First-principles data

MACE-MPA-0 (machine-learned potential) gives HfZr₂TiO₈ [Pmm2] a volume of the conventional unit cell of 136.8 Å³ and a number of formula units Z of 1. DFT (PBEsol) predicts that ordered K₀.₅Li₀.₅TaO₃ [R32] has a volume of the conventional unit cell (hexagonal axes, 30 atoms) of 360.0 Å³. HSE12s predicts that TaNb₂WC₄ [R3m] has a volume of the conventional unit cell (hexagonal axes) of 258.2 Å³, a number of formula units Z of 3 and a volume per atom of 10.76 Å³. DFT (PBE) predicts that Ti4CSe [F222] has a volume of the conventional unit cell of 403.1 Å³ and a number of atoms in the cell of 24. PET-OMat-S (machine-learned potential) gives Ba2CoAuN2 [Pmmm] a volume of the conventional unit cell of 123.7 Å³, a number of formula units Z of 1 and a volume per atom of 20.61 Å³. r2SCAN+rVV10 gives Bi₂HgO₄ [C2/m] a volume of the conventional unit cell (Z = 2) of 237.2 Å³ and a volume per atom of 16.94 Å³. PET-OMat-S (machine-learned potential) predicts that TiMnSb [P4/nmm] has a volume of the conventional unit cell of 104.4 Å³ and a number of formula units Z of 2. DFT (r2SCAN) gives K₂SiTe₃ [Cmc2₁] a volume of the conventional unit cell (Z = 4) of 1042 Å³.